{"compound": "tetragonal Ru4Pd2Ag7Zn2Ge2Si", "space_group": "P4/mmm, no. 123", "method": "DFT (PBEsol)", "resistivity at 300 K of a square wire 8 nm wide [μΩ cm]": 15.5}